Calculated properties

Li2FrP (space group Pmmn)
functional: r2SCAN+rVV10
bulk modulus B_0: 23 GPa

SnPbSr2O (space group P4/mmm)
functional: HSE06 hybrid DFT
bulk modulus B_0: 50 GPa

Pt2HfScCa (space group I-4m2)
functional: r2SCAN meta-GGA
bulk modulus B_0: 106 GPa

Ga2Zn3La3 (space group Cmcm)
functional: r2SCAN meta-GGA
bulk modulus B_0: 54 GPa

SrBPO5 (space group P3121)
functional: r2SCAN meta-GGA
bulk modulus B_0: 98 GPa

ScHf3Ge4 (space group Pm)
functional: r2SCAN meta-GGA
bulk modulus B_0: 125 GPa

Pt2W (space group Cmcm)
functional: r2SCAN meta-GGA
bulk modulus B_0: 314 GPa

W3RuO8 (space group Immm)
functional: PET-OMAD-S (machine-learned potential)
bulk modulus B_0: 268 GPa

Al2Ni3Y (space group P6/mmm)
functional: r2SCAN meta-GGA
bulk modulus B_0: 136 GPa

In2Sc3N5 (space group I4/mmm)
functional: DFT-LDA
bulk modulus B_0: 212 GPa

K2Fe2(SO4)3 (space group P212121)
functional: r2SCAN+U
bulk modulus B_0: 50 GPa

Bi2OS2 (space group P4/nmm)
functional: r2SCAN+rVV10
bulk modulus B_0: 72 GPa